{"compound": "MgGa4Al4", "space_group": "I4/mmm", "method": "DFT-r2SCAN", "ε_2^inter(0.5 eV)": 197, "ε_2^inter(0.75 eV)": 134, "ε_2^inter(1 eV)": 67, "ε_2^inter(1.25 eV)": 47, "ε_2^inter(1.5 eV)": 52, "ε_2^inter(2 eV)": 22}
{"compound": "YScPt₆", "space_group": "P4/mmm", "method": "DFT-r2SCAN", "ε_2^inter(3 eV)": 22, "ε_2^inter(5 eV)": 11}